First-principles data

Crystal & Symmetry & System & lab value & Method & Remark & Result \\
\hline
Na$_{2}$MoO$_{2}$Se$_{2}$ & C2/c, no. 15 & same cell size and shape as Na$_{2}$MoO$_{2}$S$_{2}$ & - & r2SCAN meta-GGA & - & lowest optical phonon at the zone centre (negative if imaginary) 26.22 cm⁻¹ \\
Ba$_{2}$CuIn & Fm$\bar{3}$m, no. 225 & - & - & PET-OMAD-S (machine-learned potential) & - & lowest optical phonon at the zone centre (negative if imaginary) 38.87 cm⁻¹ \\
TiMo3Se2Te6 & P3m1 & - & - & rVV10 & - & lowest optical phonon at the zone centre (negative if imaginary) 13.48 cm⁻¹ \\
TiSnPtS$_{6}$ & P3m1, no. 156 & - & - & rVV10 & doubtful: the cells may differ in a second way, such as a distortion that only some of them made, so their differences needn't come from the stated change & lowest optical phonon at the zone centre (negative if imaginary) -33.88 cm⁻¹ \\
rutile niobium(IV) oxide & - & same cell size and shape as MoO$_{2}$ & - & MACE-MPA-0 (machine-learned potential) & - & lowest optical phonon at the zone centre (negative if imaginary) -65.99 cm⁻¹ \\
IrWO$_{4}$ & I4$_{1}$md, no. 109 & - & - & r2SCAN meta-GGA & - & lowest optical phonon at the zone centre (negative if imaginary) 135.9 cm⁻¹ \\
CaAgSeCl & R-3m & +1.5% biaxial strain in the (0001) plane & - & r2SCAN+D3(BJ) & - & lowest optical phonon at the zone centre (negative if imaginary) 48.63 cm⁻¹ \\
Si3Se4 & Pbam & - & - & vdW-DF3-opt1 & doubtful: it relaxed to a cell whose proportions differ from the given one's by over 8% & lowest optical phonon at the zone centre (negative if imaginary) 42.25 cm⁻¹ \\
LaSc$_{3}$S$_{4}$ & Pm$\bar{3}$m, no. 221 & (001)-plane biaxial strain: -0.75% & - & GGA-PBEsol & - & lowest optical phonon at the zone centre (negative if imaginary) 90.66 cm⁻¹ \\
Pb$_{5}$S$_{2}$Se$_{3}$ & I4/mmm, no. 139 & - & - & r2SCAN meta-GGA & - & lowest optical phonon at the zone centre (negative if imaginary) -40.13 cm⁻¹ \\
H$_{2}$CdO$_{2}$ & Cm, no. 8 & (001) plane strained biaxially by +3%, remaining dimensions unchanged & unstrained H2CdO2 (P-3m1): refractive index = 1.802 (at 589 nm, middle principal value) & r2SCAN meta-GGA & - & lowest optical phonon at the zone centre (negative if imaginary) 68.06 cm⁻¹; mean electronic relative permittivity 3.169; long-wavelength refractive index (mean over directions) 1.780 \\
Hf$_{2}$Au$_{3}$ & P4/nmm, no. 129 & same cell size and shape as Ti$_{2}$Au$_{3}$ & - & r2SCAN meta-GGA & - & lowest optical phonon at the zone centre (negative if imaginary) 52.45 cm⁻¹ \\
C6H10N2O4 & Ibam & - & - & rVV10 & - & lowest optical phonon at the zone centre (negative if imaginary) 69.11 cm⁻¹ \\
TaRhAu2 & P4/mmm & - & - & DFT-LDA & - & lowest optical phonon at the zone centre (negative if imaginary) 43.39 cm⁻¹ \\
TlIrTe$_{2}$ & P$\bar{3}$m1, no. 164 & same cell size and shape as KIrTe$_{2}$ & - & r2SCAN meta-GGA & - & lowest optical phonon at the zone centre (negative if imaginary) 32.69 cm⁻¹ \\
VTiSiC$_{3}$ & P3m1, no. 156 & - & - & PET-OMAD-S (machine-learned potential) & - & lowest optical phonon at the zone centre (negative if imaginary) 116.7 cm⁻¹ \\